AgCuSnTe4Zn (I-4) / HSE06 with spin–orbit coupling / me* (lightest direction): 0.16 m_e / me* (heaviest direction): 0.19 m_e / density-of-states mass of conduction electrons: 0.17 m_e / Nc at room temperature: 1.8e+18 per cm³ / effective hole mass: 0.41 m_e / smallest principal hole effective mass: 0.41 m_e
Bi2Te3 (R3m) / HSE06 with spin–orbit coupling / me* (lightest direction): 0.17 m_e / me* (heaviest direction): 2.6 m_e / density-of-states mass of conduction electrons: 0.58 m_e / Nc at room temperature: 1.1e+19 per cm³ / effective hole mass: 0.58 m_e / smallest principal hole effective mass: 0.48 m_e [measured: Bi2Te3 (R-3m): hole mass = 0.21 m_e (300 K); Bi2Te3 (tetradymite, R-3m): electron mass = 0.58 m_e (density-of-states)]
Cr3S4-type FeTi2S4 (C2/m) / hybrid DFT (HSE06) / me* (lightest direction): 0.32 m_e / me* (heaviest direction): 1.5 m_e / density-of-states mass of conduction electrons: 0.51 m_e / Nc at room temperature: 9.2e+18 per cm³ / effective hole mass: 0.75 m_e / smallest principal hole effective mass: 0.70 m_e